Simulation summary

[r2SCAN+U] Ba₆Ni₅O₁₅ in R32, no. 155: gap slope with pressure = -0.1 meV/GPa, theoretical gap slope with log volume = 0.01 eV, theoretical least direct gap slope with log volume = 0.23 eV, log moment slope with log volume = 0.25, hydrostatic bulk modulus = 108 GPa
[r2SCAN] garnet-type Ge₃In₂O₁₂Sr₃: gap slope with pressure = 50.6 meV/GPa, theoretical gap slope with log volume = -6.38 eV, theoretical least direct gap slope with log volume = -6.38 eV, hydrostatic bulk modulus = 126 GPa
[r2SCAN] GaHf₂Pt₂Sb in I4̄2d, no. 122: gap slope with pressure = 11.7 meV/GPa, theoretical gap slope with log volume = -1.80 eV, theoretical least direct gap slope with log volume = -1.80 eV, hydrostatic bulk modulus = 153 GPa
[r2SCAN] potassium metaantimonate in Fd3̄m, no. 227: gap slope with pressure = 90.5 meV/GPa, theoretical gap slope with log volume = -11.9 eV, theoretical least direct gap slope with log volume = -11.7 eV, hydrostatic bulk modulus = 132 GPa